Computed values

According to r²SCAN, LaNi2Si3 (I4/mmm) has a heat of formation of -0.62 eV per atom.